DFT (r2SCAN) run on ScOsGe (P-62m) finished: plasma energy ħω_p along a = 0.90 eV, plasma energy along the c axis = 4.2 eV
DFT (r2SCAN) run on D022 Ga3Ta finished: unscreened plasma energy ħω_pl = 2.5 eV, Fermi velocity vF (rms) = 0.47 ×10⁶ m/s, electronic density of states N(EF) for both spin directions = 0.16 per eV per atom, Eliashberg coupling constant λ = 0.16, electron-phonon coupling parameter for transport = 0.17, median phonon energy weighted by α_tr²F(ω)/ω = 16 meV
DFT (r2SCAN) run on Ag4PdMg5 (P4/mmm) finished: unscreened plasma energy ħω_pl = 8.0 eV, Fermi velocity vF (rms) = 1.20 ×10⁶ m/s, electronic density of states N(EF) for both spin directions = 0.29 per eV per atom, Eliashberg coupling constant λ = 0.24, electron-phonon coupling parameter for transport = 0.26, median phonon energy weighted by α_tr²F(ω)/ω = 9.9 meV
DFT-PBEsol run on L12 Ni3Fe (Pm-3m) finished: ħω_p (majority spin) = 5.4 eV, density of states at the Fermi energy in the majority spin channel = 0.16 per eV per atom, λep for majority-spin carriers = 0.064, majority-spin transport electron-phonon coupling constant = 0.062, ωp for minority-spin electrons = 2.5 eV, Fermi-level DOS of minority-spin electrons = 0.66 per eV per atom
DFT (r2SCAN) run on Al4IrY2Ge2 (I4/mmm) finished: unscreened plasma energy ħω_pl = 3.2 eV, Fermi velocity vF (rms) = 0.59 ×10⁶ m/s, logarithmic average phonon frequency ω_log = 18 meV, coupling-weighted RMS phonon energy = 21 meV, electron-phonon coupling constant λ times mean square phonon energy = 100 meV², phonon energy at 50% of the integrated e-ph coupling strength λ = 18 meV
DFT (r2SCAN) run on SnLa3Te2 (Immm) finished: plasma energy ħω_p along a = 3.0 eV, plasma frequency along the b axis = 3.3 eV, plasma energy along the c axis = 3.2 eV
DFT-PBEsol run on Ni5Pt3 (P4/mmm) finished: ħω_p (majority spin) = 4.9 eV, density of states at the Fermi energy in the majority spin channel = 0.22 per eV per atom, λep for majority-spin carriers = 0.12, majority-spin transport electron-phonon coupling constant = 0.11, ωp for minority-spin electrons = 4.3 eV, Fermi-level DOS of minority-spin electrons = 1.51 per eV per atom
DFT-PBEsol run on MnCo2Si (P4/mmm) finished: ħω_p (majority spin) = 3.7 eV, density of states at the Fermi energy in the majority spin channel = 0.33 per eV per atom, λep for majority-spin carriers = 0.24, majority-spin transport electron-phonon coupling constant = 0.26
DFT (r2SCAN) run on Sc4S3 (Cmmm) finished: unscreened plasma energy ħω_pl = 2.9 eV, Fermi velocity vF (rms) = 0.35 ×10⁶ m/s, electronic density of states N(EF) for both spin directions = 0.50 per eV per atom, Eliashberg coupling constant λ = 0.36, electron-phonon coupling parameter for transport = 0.40, median phonon energy weighted by α_tr²F(ω)/ω = 21 meV
DFT (r2SCAN) run on Pt2NiCa2 (Immm) finished: unscreened plasma energy ħω_pl = 3.5 eV, Fermi velocity vF (rms) = 0.47 ×10⁶ m/s, electronic density of states N(EF) for both spin directions = 0.41 per eV per atom, Eliashberg coupling constant λ = 0.17, electron-phonon coupling parameter for transport = 0.16, median phonon energy weighted by α_tr²F(ω)/ω = 12 meV
DFT (r2SCAN) run on V2La3N6 (I4/mmm) finished: unscreened plasma energy ħω_pl = 2.6 eV, Fermi velocity vF (rms) = 0.33 ×10⁶ m/s, electronic density of states N(EF) for both spin directions = 0.32 per eV per atom, Eliashberg coupling constant λ = 0.51, electron-phonon coupling parameter for transport = 0.65, median phonon energy weighted by α_tr²F(ω)/ω = 33 meV
DFT (r2SCAN) run on Ir3VCa2 (P6_3/mmc) finished: unscreened plasma energy ħω_pl = 3.8 eV, Fermi velocity vF (rms) = 0.39 ×10⁶ m/s, electronic density of states N(EF) for both spin directions = 0.61 per eV per atom, Eliashberg coupling constant λ = 0.46, electron-phonon coupling parameter for transport = 0.50, median phonon energy weighted by α_tr²F(ω)/ω = 15 meV
DFT (r2SCAN) run on Sc8As4PS3 (R-3m) finished: unscreened plasma energy ħω_pl = 4.4 eV, Fermi velocity vF (rms) = 0.69 ×10⁶ m/s, electronic density of states N(EF) for both spin directions = 0.30 per eV per atom, Eliashberg coupling constant λ = 0.25, electron-phonon coupling parameter for transport = 0.31, median phonon energy weighted by α_tr²F(ω)/ω = 27 meV
DFT (r2SCAN) run on Ti8CN7 (Fm-3m) finished: unscreened plasma energy ħω_pl = 6.0 eV, Fermi velocity vF (rms) = 0.59 ×10⁶ m/s, logarithmic average phonon frequency ω_log = 36 meV, coupling-weighted RMS phonon energy = 44 meV, electron-phonon coupling constant λ times mean square phonon energy = 1200 meV², phonon energy at 50% of the integrated e-ph coupling strength λ = 33 meV
DFT (r2SCAN) run on Co3VSc2 (R-3m) finished: unscreened plasma energy ħω_pl = 4.3 eV, Fermi velocity vF (rms) = 0.38 ×10⁶ m/s, electronic density of states N(EF) for both spin directions = 0.68 per eV per atom, Eliashberg coupling constant λ = 0.30, electron-phonon coupling parameter for transport = 0.30, median phonon energy weighted by α_tr²F(ω)/ω = 25 meV
DFT (r2SCAN) run on Au2InGa2 (P63/mmc) finished: plasma energy ħω_p along a = 7.2 eV, plasma energy along the c axis = 5.0 eV